First-principles data

compound; symmetry; case; functional; lattice thermal conductivity [W/m·K]; lattice thermal conductivity κ_pure of isotopically pure material [W/m·K]; polycrystalline lattice thermal conductivity (100 nm grain size) [W/m·K]; thermal diffusivity of the lattice [mm²/s]; heat capacity at constant volume (C_v) [MJ/(m³ K)]; specific-heat-weighted anharmonic phonon linewidth in percent of frequency
Cd3(BO3)2; Pnnm; at 300 K; r²SCAN; 3.5; 3.6; 2.4; 1.4; 2.44; 3.3
Ga4V2O9; P-3c1, No. 165; for T = 300 K; r²SCAN+U; 5.8; 5.8; 4.4; 1.8; 3.16; 2.9